| Crystal | Space group | Theory | Result |
|---|---|---|---|
| ordered Mg0.25Zn0.75S | P-43m, No. 215 | r²SCAN | volume of the unit cell 162.6 Å³; number of atoms in the cell 8; volume per atom 20.33 Å³ |
| Ba2Pd3SiZn4 | C222, No. 21 | GGA-PBEsol | volume of the unit cell (20 atoms) 401.9 Å³ |
| Ag2S | Pn-3m, No. 224 | r²SCAN | unit cell volume 156.2 Å³; number of formula units Z 2 |
| IrRa2NaO6 | Fm-3m, No. 225 | r²SCAN | volume of the conventional unit cell 594.0 Å³; number of atoms in the cell 40 |